DFT results

Crystal, Symmetry, Case, Method, Remark, Surface energy σ [J/m²]
Hf4PdCu (110) surface, P4/mmm, thickness t = 6.7 Å, DFT-HSE06, doubtful: it includes the strain energy of another functional's geometry, 1.98
ditantalum carbide (110) surface, Pnnm, Ta termination above Ta and 2 C, DFT-r2SCAN, -, 3.20